First-principles data

Q: What does PBE+D3(BJ) give for monoclinic Bi₂SSb₂Se₃Te₂ (#8)?
A: The cell volume is 569.8 Å³ and the number of formula units Z is 2.

Q: What does r2SCAN+rVV10 give for orthorhombic C₆H₁₃ClN₂ (#36)?
A: The cell volume (Z = 4) is 699.6 Å³.

Task: estimate the PBEsol result for Y2HfO5 (Cmcm).
Answer: cell volume 488.9 Å³, number of formula units Z 4 and volume per atom 15.28 Å³

Task: estimate the PET-OMat-S (machine-learned potential) result for hexagonal Cu₂TeY₂ (#187).
Answer: cell volume 116.7 Å³ and number of atoms in the cell 5

Task: estimate the PBEsol result for rhombohedral KPt₂Se₃ (#166).
Answer: cell volume (hexagonal axes, 36 atoms) 902.3 Å³

Q: What does HSE06 give for Ta4RhFe3 (P4/mmm) (remark: doubtful)?
A: The cell volume is 121.4 Å³ and the number of formula units Z is 1.

Q: What does PBEsol give for trigonal GaHf₆InN (#156)?
A: The cell volume (9 atoms) is 165.6 Å³ and the volume per atom is 18.40 Å³.

Q: What does r²SCAN give for tetragonal AlF₄Rb (#123)?
A: The cell volume is 83.88 Å³ and the number of atoms in the cell is 6.